1. zinc-blende ZnS (#216): r2SCANh total magnetic moment per atom 0.00 μB/atom
2. YbAl2Si2O8 (P-3c1): r²SCAN abs. cross section per particle volume (small sphere in water, 400–700 nm) 2.2 μm²/μm³, abs. cross section per particle volume (small sphere in water, 700–1350 nm) 0.15 μm²/μm³
3. Sc12Co6Ga (#204): r²SCAN local magnetic moment on Sc -0.13 μB, local magnetic moment on Co 0.81 μB
4. CaLaNi8C2 (P6/mmm): r²SCAN number of electrons in occupied 5d states per La atom 2.6, occupied La 5d band center relative to the Fermi level -2.72 eV, number of electrons in occupied 4f states per La atom 0.3, occupied La 4f band center relative to the Fermi level -1.72 eV, number of electrons in occupied 3d states per Ni atom 8.8, occupied Ni 3d band center relative to the Fermi level -2.09 eV
5. La2Mn3IrSi4 (#115): r²SCAN shear elastic modulus 69 GPa, Young modulus 168 GPa
6. Li2Tl2IrO6 (#12): HSE largest absolute integrated magnetization in any Ir atomic sphere 0.55 μB
7. Ba(SCN)Cl (#11), evaluated at temperature T = 300 K: r²SCAN 50% thermal conductivity accumulation frequency at 100 nm grain size 44 cm^-1
8. sanmartinite (zinc tungsten oxide), valence-band holes: HSE06 + SOC Seebeck coefficient at 300 K and a carrier concentration of 1e+18 cm⁻³ 744 uV/K, Seebeck coefficient at 300 K and a carrier concentration of 1e+19 cm⁻³ 546 uV/K, Seebeck coefficient at 300 K and a carrier concentration of 1e+20 cm⁻³ 349 uV/K, Seebeck coefficient at 300 K and a carrier concentration of 1e+21 cm⁻³ 162 uV/K
9. TaSnSSe3 (#156), neutral Sn antisite on the Ta site, 24-site supercell, all Δμ = 0 relative to the elemental phases: rev-vdW-DF2 formation enthalpy 1.33 eV
10. NaAg2AsSe4 (#121): r2SCAN+rVV10 mass density 4.94 g/cm^3, E_hull (compound itself excluded from the hull) 56 meV atom⁻¹, cohesive energy (E_coh) 2.98 eV per atom
11. FeCo6Ga5 (Cmmm): r²SCAN rms vibrational amplitude of Fe in the a direction at 298 K 0.064 angstrom, rms vibrational amplitude of Fe in the b direction at 298 K 0.064 angstrom, u_rms of Fe along c at 298 K 0.062 angstrom, rms vibrational amplitude of Co in the a direction at 298 K 0.068 angstrom, rms vibrational amplitude of Co in the b direction at 298 K 0.069 angstrom, u_rms of Co along c at 298 K 0.066 angstrom
12. calcium bromide chloride (#11): r2SCAN+rVV10 formation energy -2.54 eV per atom